Calculated properties

r2SCAN+rVV10 with HSE06 band edges gives Fdd2 Ba3P4(110) on P42/mnm GeO2(110) a valence-band offset (Ba₃P₄ minus GeO₂) of 3.64 eV and a conduction-band offset (Ba₃P₄ minus GeO₂) of 0.956 eV. r2SCAN+rVV10 with HSE06 band edges gives Fd-3m Si(110) on P212121 BaSiO3(001) a valence-band offset (Si minus BaSiO₃) of 4.18 eV and a conduction-band offset (Si minus BaSiO₃) of -1.16 eV. r2SCAN+rVV10 with HSE06 band edges gives orthorhombic LaScO₃ (111) deposited on rhombohedral RbHoSe₂ (101̄4) (remark: 4f levels left out) a valence-band offset (LaScO₃ minus RbHoSe₂) of -2.18 eV and a conduction-band offset (LaScO₃ minus RbHoSe₂) of 1.10 eV. HSE06 gives cubic InAs (110) deposited on tetragonal AlInAs₂ (112) [zincblende (110)], fit 2 (remark: not checked against measurements) a valence-band offset (InAs minus AlInAs₂) of 0.20 eV and a conduction-band offset (InAs minus AlInAs₂) of -0.92 eV. r2SCAN+rVV10 with HSE06 band edges gives rhombohedral RbHoO₂ (101̄4) deposited on tetragonal CuInSe₂ (101) (remark: 4f levels left out) a valence-band offset (RbHoO₂ minus CuInSe₂) of -1.07 eV and a conduction-band offset (RbHoO₂ minus CuInSe₂) of 3.25 eV. r2SCAN+rVV10 with HSE06 band edges gives Fd-3m MgAl2O4(110) on F-43m ZnSe(110) a valence-band offset (MgAl₂O₄ minus ZnSe) of -2.79 eV and a conduction-band offset (MgAl₂O₄ minus ZnSe) of 2.14 eV. r2SCAN+rVV10 with HSE06 band edges gives tetragonal AgInSe₂ (103) deposited on tetragonal AgGaTe₂ (103), fit 3 (remark: not checked against measurements) a valence-band offset (AgInSe₂ minus AgGaTe₂) of -0.49 eV and a conduction-band offset (AgInSe₂ minus AgGaTe₂) of -0.67 eV. r2SCAN+rVV10 with HSE06 band edges gives cubic CaS (100) deposited on hexagonal CdS (101̄0) a valence-band offset (CaS minus CdS) of -0.365 eV and a conduction-band offset (CaS minus CdS) of 0.840 eV. r2SCAN+rVV10 with HSE06 band edges gives rhombohedral ZnTiO₃ (101̄4) deposited on hexagonal AlN (101̄0) a valence-band offset (ZnTiO₃ minus AlN) of -0.975 eV and a conduction-band offset (ZnTiO₃ minus AlN) of -1.86 eV. r2SCAN+rVV10 with HSE06 band edges predicts that cubic CoAl₂O₄ (100) deposited on cubic GeTe (100) has a valence-band offset (CoAl₂O₄ minus GeTe) of -2.83 eV and a conduction-band offset (CoAl₂O₄ minus GeTe) of 1.98 eV. r2SCAN+rVV10 with HSE06 band edges predicts that tetragonal AgAlTe₂ (110) deposited on monoclinic HfS₃ (001) has a valence-band offset (AgAlTe₂ minus HfS₃) of 1.02 eV and a conduction-band offset (AgAlTe₂ minus HfS₃) of 1.04 eV. r2SCAN+rVV10 with dielectric-dependent hybrid r2SCAN band edges predicts that tetragonal MgSiAs₂ (101) deposited on tetragonal CdGeAs₂ (101), fit 2 (remark: not checked against measurements) has a valence-band offset (MgSiAs₂ minus CdGeAs₂) of -0.71 eV and a conduction-band offset (MgSiAs₂ minus CdGeAs₂) of 0.81 eV. r2SCAN+rVV10 with HSE06 band edges predicts that rhombohedral ZnGeO₃ (0001) deposited on cubic PbSe (111) has a valence-band offset (ZnGeO₃ minus PbSe) of -3.51 eV. r2SCAN+rVV10 with HSE06 band edges gives orthorhombic InVO₄ (010) deposited on rhombohedral MgAl₂Se₄ (0001) a valence-band offset (InVO₄ minus MgAl₂Se₄) of -3.78 eV and a conduction-band offset (InVO₄ minus MgAl₂Se₄) of -1.09 eV. r2SCAN+rVV10 with HSE06 band edges predicts that tetragonal InGaSb₂ (100) [zincblende (110)] deposited on trigonal La₂O₂Se (0001) has a valence-band offset (InGaSb₂ minus La₂O₂Se) of 1.47 eV and a conduction-band offset (InGaSb₂ minus La₂O₂Se) of -1.68 eV. r2SCAN+rVV10 with HSE06 band edges predicts that orthorhombic Sr₃As₄ (010) deposited on cubic SrTiO₃ (110) has a valence-band offset (Sr₃As₄ minus SrTiO₃) of 3.00 eV and a conduction-band offset (Sr₃As₄ minus SrTiO₃) of 0.798 eV. r2SCAN+rVV10 with HSE06 band edges gives F-43m GaP(110) on I-42d AgInTe2(110) a valence-band offset (GaP minus AgInTe₂) of 0.02 eV and a conduction-band offset (GaP minus AgInTe₂) of 1.44 eV. r2SCAN+rVV10 with HSE06 band edges gives P-3m1 HfS2(0001) on Fm-3m PbSe(100) a valence-band offset (HfS₂ minus PbSe) of -1.69 eV. r2SCAN+rVV10 with HSE06 band edges gives tetragonal SrMoO₄ (101) deposited on orthorhombic TcP₃ (100) a valence-band offset (SrMoO₄ minus TcP₃) of -1.42 eV and a conduction-band offset (SrMoO₄ minus TcP₃) of 2.81 eV. HSE06 gives tetragonal AlInP₂ (112) [zincblende (110)] deposited on tetragonal CuInS₂ (110), fit 2 (remark: not checked against measurements) a valence-band offset (AlInP₂ minus CuInS₂) of -0.02 eV and a conduction-band offset (AlInP₂ minus CuInS₂) of 0.97 eV. r2SCAN+rVV10 with HSE06 band edges predicts that R-3m TlSbTe2(0001) on Pmn21 Ag3PS4(010) has a valence-band offset (TlSbTe₂ minus Ag₃PS₄) of 1.73 eV. r2SCAN+rVV10 gives tetragonal AlInAs₂ (001) [zincblende (100)] deposited on tetragonal CuAlTe₂ (001), fit 4 (remark: not checked against measurements) a valence-band offset (AlInAs₂ minus CuAlTe₂) of -0.77 eV and a conduction-band offset (AlInAs₂ minus CuAlTe₂) of -1.20 eV. r2SCAN+rVV10 with HSE06 band edges predicts that P63/mmc InGaO3(0001) on P63/mmc LiNbO2(0001) has a valence-band offset (InGaO₃ minus LiNbO₂) of -4.22 eV and a conduction-band offset (InGaO₃ minus LiNbO₂) of -3.29 eV. r2SCAN+rVV10 with HSE06 band edges predicts that hexagonal WS₂ (0001) deposited on cubic Be₂C (111) has a valence-band offset (WS₂ minus Be₂C) of -0.570 eV and a conduction-band offset (WS₂ minus Be₂C) of -0.975 eV. r2SCAN+rVV10 with HSE06 band edges gives rhombohedral La₄Ti₃O₁₂ (101̄4) deposited on cubic TlCl (100) a valence-band offset (La₄Ti₃O₁₂ minus TlCl) of -0.463 eV and a conduction-band offset (La₄Ti₃O₁₂ minus TlCl) of 1.77 eV. r2SCAN+rVV10 with HSE06 band edges predicts that tetragonal ZnSnP₂ (110) deposited on tetragonal Ga₂AsP (100) [zincblende (110)] (remark: not checked against measurements) has a valence-band offset (ZnSnP₂ minus Ga₂AsP) of -0.18 eV and a conduction-band offset (ZnSnP₂ minus Ga₂AsP) of -0.22 eV. HSE06 gives tetragonal ZnSnP₂ (110) deposited on tetragonal CdSiAs₂ (110) (remark: not checked against measurements) a valence-band offset (ZnSnP₂ minus CdSiAs₂) of -0.14 eV and a conduction-band offset (ZnSnP₂ minus CdSiAs₂) of 0.11 eV. r2SCAN+rVV10 with HSE06 band edges gives cubic KZnF₃ (100) deposited on orthorhombic PdP₂O₆ (210) a valence-band offset (KZnF₃ minus PdP₂O₆) of -1.34 eV and a conduction-band offset (KZnF₃ minus PdP₂O₆) of 1.08 eV. r2SCAN+rVV10 with HSE06 band edges predicts that cubic BN (110) deposited on orthorhombic Sb₂S₃ (100) has a valence-band offset (BN minus Sb₂S₃) of -1.50 eV and a conduction-band offset (BN minus Sb₂S₃) of 2.51 eV. r2SCAN+rVV10 with HSE06 band edges predicts that tetragonal Bi₂O₂Te (112) deposited on orthorhombic Ba₂PdF₆ (111) has a valence-band offset (Bi₂O₂Te minus Ba₂PdF₆) of 2.71 eV. r2SCAN+rVV10 with HSE06 band edges gives tetragonal CuAlTe₂ (110) deposited on trigonal SiO₂ (101̄1), fit 2 a valence-band offset (CuAlTe₂ minus SiO₂) of 3.31 eV and a conduction-band offset (CuAlTe₂ minus SiO₂) of -2.44 eV. r2SCAN+rVV10 with HSE06 band edges gives Fd-3m C(110) on Aea2 Si2CN4(100) a valence-band offset (C minus Si₂CN₄) of 1.36 eV.